{"compound": "orthorhombic KPbCl3", "space_group": "No. 63", "method": "r2SCAN+rVV10", "VBM-referenced center of mass of the occupied Cl 3p partial DOS [eV]": -1.92}